Computed values

Compound  Symmetry  Method  Result
TiV$_4$Ru$_5$  P4/mmm, No. 123  DFT (r2SCAN)  energy above hull 27 meV/atom; cohesive energy 5.89 eV/atom; states at Fermi level 0.90 per eV per atom; unenhanced Sommerfeld coefficient 21.1 mJ/(mol K²); density 9.22 g/cm³
PdCuAgAu  P4mm, No. 99  DFT (r2SCAN)  energy above hull 31 meV/atom; cohesive energy 3.67 eV/atom; states at Fermi level 0.27 per eV per atom; unenhanced Sommerfeld coefficient 2.56 mJ/(mol K²); density 12.91 g/cm³; formation energy with spin-orbit coupling -0.099 eV/atom
YMoON$_2$  P1, No. 1  DFT (r2SCAN)  energy above hull 100 meV/atom; cohesive energy 6.17 eV/atom; states at Fermi level 0.25 per eV per atom; unenhanced Sommerfeld coefficient 2.95 mJ/(mol K²); density 6.38 g/cm³
Ba$_3$Ag$_3$Al$_8$  Immm, No. 71  DFT (r2SCAN)  energy above hull 79 meV/atom; cohesive energy 3.32 eV/atom; states at Fermi level 0.29 per eV per atom; unenhanced Sommerfeld coefficient 9.5 mJ/(mol K²); density 4.58 g/cm³
BaLaGe$_2$  Cmcm, No. 63  DFT (r2SCAN)  energy above hull 1 meV/atom; cohesive energy 4.26 eV/atom; states at Fermi level 0.25 per eV per atom; unenhanced Sommerfeld coefficient 2.32 mJ/(mol K²); density 5.72 g/cm³
Gd$_4$Co$_3$Ga$_{16}$  P4/mmm, No. 123  DFT (r2SCAN)  energy above hull 0.0 meV/atom; cohesive energy 3.79 eV/atom; states at Fermi level 0.18 per eV per atom; unenhanced Sommerfeld coefficient 9.4 mJ/(mol K²); density 8.02 g/cm³
ScFeRuP$_2$  I$\bar{4}$m2, No. 119  DFT (r2SCAN)  energy above hull 55 meV/atom; cohesive energy 5.25 eV/atom; states at Fermi level 0.43 per eV per atom; unenhanced Sommerfeld coefficient 5.10 mJ/(mol K²); density 6.38 g/cm³
NiIr7  Fm-3m  DFT (r2SCAN)  energy above hull 19 meV/atom; cohesive energy 6.80 eV/atom; states at Fermi level 0.74 per eV per atom; unenhanced Sommerfeld coefficient 13.92 mJ/(mol K²); density 20.95 g/cm³; formation energy with spin-orbit coupling 0.001 eV/atom
PrCo5P3  Pnma  DFT (r2SCAN)  energy above hull 17 meV/atom; states at Fermi level 0.26 per eV per atom; unenhanced Sommerfeld coefficient 5.40 mJ/(mol K²); density 7.74 g/cm³; net moment without 4f moments 0.00 μB per formula unit
Sc6Ge2SiTe3  C2/m  DFT (r2SCAN)  energy above hull 31 meV/atom; cohesive energy 4.76 eV/atom; states at Fermi level 0.14 per eV per atom; unenhanced Sommerfeld coefficient 4.1 mJ/(mol K²); density 4.90 g/cm³; formation energy with spin-orbit coupling -1.143 eV/atom
PdCu$_3$Au$_3$  R$\bar{3}$, No. 148  DFT (r2SCAN)  energy above hull 35 meV/atom; cohesive energy 3.79 eV/atom; states at Fermi level 0.29 per eV per atom; unenhanced Sommerfeld coefficient 4.90 mJ/(mol K²); density 14.36 g/cm³; formation energy with spin-orbit coupling -0.074 eV/atom
EuInAs  P4/nmm  r2SCAN+rVV10  energy above hull 0.0 meV/atom; cohesive energy 3.71 eV/atom; states at Fermi level 0.63 per eV per atom; unenhanced Sommerfeld coefficient 4.44 mJ/(mol K²); density 6.91 g/cm³
Am$_2$I$_5$  P2$_1$/m, No. 11  r2SCAN+rVV10  energy above hull 0.0 meV/atom; cohesive energy 3.31 eV/atom; states at Fermi level 1.02 per eV per atom; unenhanced Sommerfeld coefficient 16.73 mJ/(mol K²); density 6.68 g/cm³; formation energy with spin-orbit coupling -1.498 eV/atom
CaAuIn$_2$  Cmcm, No. 63  DFT (r2SCAN)  energy above hull 0.0 meV/atom; cohesive energy 3.21 eV/atom; states at Fermi level 0.27 per eV per atom; unenhanced Sommerfeld coefficient 2.52 mJ/(mol K²); density 8.20 g/cm³; formation energy with spin-orbit coupling -0.654 eV/atom
HfAu4Zn3  P4/mmm  DFT (r2SCAN)  energy above hull 51 meV/atom; cohesive energy 3.36 eV/atom; states at Fermi level 0.37 per eV per atom; unenhanced Sommerfeld coefficient 7.04 mJ/(mol K²); density 14.46 g/cm³; formation energy with spin-orbit coupling -0.319 eV/atom
ScAuAl  P-62m  DFT (r2SCAN)  energy above hull 0.0 meV/atom; cohesive energy 4.50 eV/atom; states at Fermi level 0.40 per eV per atom; unenhanced Sommerfeld coefficient 2.82 mJ/(mol K²); density 8.07 g/cm³; formation energy with spin-orbit coupling -0.864 eV/atom
CsLiCuP  R3m, No. 160  DFT (r2SCAN)  energy above hull 64 meV/atom; cohesive energy 2.84 eV/atom; states at Fermi level 0.05 per eV per atom; unenhanced Sommerfeld coefficient 0.48 mJ/(mol K²); density 4.16 g/cm³
Fe$_3$Rh$_3$Pd$_2$  Immm, No. 71  DFT (r2SCAN)  energy above hull 50 meV/atom; cohesive energy 4.96 eV/atom; states at Fermi level 0.56 per eV per atom; unenhanced Sommerfeld coefficient 10.56 mJ/(mol K²); density 10.29 g/cm³
CaIn  Pm-3m  DFT (r2SCAN)  energy above hull 7 meV/atom; cohesive energy 2.82 eV/atom; states at Fermi level 0.43 per eV per atom; unenhanced Sommerfeld coefficient 2.00 mJ/(mol K²); density 4.55 g/cm³
Sc$_5$AuGa$_4$  P4/mmm, No. 123  DFT (r2SCAN)  energy above hull 42 meV/atom; cohesive energy 4.17 eV/atom; states at Fermi level 0.51 per eV per atom; unenhanced Sommerfeld coefficient 11.9 mJ/(mol K²); density 6.18 g/cm³; formation energy with spin-orbit coupling -0.684 eV/atom
SrCu$_2$Zn$_5$  Immm, No. 71  DFT (r2SCAN)  energy above hull 77 meV/atom; cohesive energy 2.25 eV/atom; states at Fermi level 0.41 per eV per atom; unenhanced Sommerfeld coefficient 7.68 mJ/(mol K²); density 6.51 g/cm³
MoAlP  I4mm, No. 107  DFT (r2SCAN)  energy above hull 84 meV/atom; cohesive energy 4.72 eV/atom; states at Fermi level 0.08 per eV per atom; unenhanced Sommerfeld coefficient 0.57 mJ/(mol K²); density 6.15 g/cm³
LaSc$_2$S$_4$  Cmcm, No. 63  DFT (r2SCAN)  energy above hull 3 meV/atom; cohesive energy 5.73 eV/atom; states at Fermi level 0.33 per eV per atom; unenhanced Sommerfeld coefficient 5.53 mJ/(mol K²); density 3.98 g/cm³
Cu$_2$TiV$_3$(PO$_4$)$_6$  P1, No. 1  r2SCAN+U  energy above hull 26 meV/atom; states at Fermi level 0.18 per eV per atom; unenhanced Sommerfeld coefficient 15.1 mJ/(mol K²); density 3.45 g/cm³
Sc$_3$S$_4$  Cmmm, No. 65  DFT (r2SCAN)  energy above hull 6 meV/atom; cohesive energy 5.63 eV/atom; states at Fermi level 0.26 per eV per atom; unenhanced Sommerfeld coefficient 4.27 mJ/(mol K²); density 3.13 g/cm³
Ag$_4$SnSb  P4mm, No. 99  DFT (r2SCAN)  energy above hull 69 meV/atom; cohesive energy 2.82 eV/atom; states at Fermi level 0.29 per eV per atom; unenhanced Sommerfeld coefficient 4.08 mJ/(mol K²); density 8.96 g/cm³; formation energy with spin-orbit coupling 0.064 eV/atom
AuSe3  Pnma  r2SCAN+rVV10  energy above hull 127 meV/atom; cohesive energy 2.90 eV/atom; states at Fermi level 0.43 per eV per atom; unenhanced Sommerfeld coefficient 4.00 mJ/(mol K²); density 6.68 g/cm³; formation energy with spin-orbit coupling 0.085 eV/atom
Zr2V4Zn3C3  C2/c  DFT (r2SCAN)  energy above hull 0.0 meV/atom; cohesive energy 5.38 eV/atom; states at Fermi level 0.45 per eV per atom; unenhanced Sommerfeld coefficient 12.7 mJ/(mol K²); density 6.62 g/cm³
Tl5Cu14Se10  C2/m  DFT (r2SCAN)  energy above hull 15 meV/atom; cohesive energy 3.37 eV/atom; states at Fermi level 0.28 per eV per atom; unenhanced Sommerfeld coefficient 18.9 mJ/(mol K²); density 7.72 g/cm³; formation energy with spin-orbit coupling -0.234 eV/atom
Y$_2$IrAu  Fm$\bar{3}$m, No. 225  DFT (r2SCAN)  energy above hull 31 meV/atom; cohesive energy 5.58 eV/atom; states at Fermi level 0.51 per eV per atom; unenhanced Sommerfeld coefficient 4.76 mJ/(mol K²); density 11 g/cm³; formation energy with spin-orbit coupling -0.880 eV/atom
GeV$_2$S$_4$  C2/m, No. 12  DFT (r2SCAN)  energy above hull 92 meV/atom; cohesive energy 4.47 eV/atom; states at Fermi level 0.14 per eV per atom; unenhanced Sommerfeld coefficient 2.24 mJ/(mol K²); density 3.93 g/cm³
ZrNiB$_4$  Cmmm, No. 65  DFT (r2SCAN)  energy above hull 9 meV/atom; cohesive energy 6.46 eV/atom; states at Fermi level 0.29 per eV per atom; unenhanced Sommerfeld coefficient 4.14 mJ/(mol K²); density 6.03 g/cm³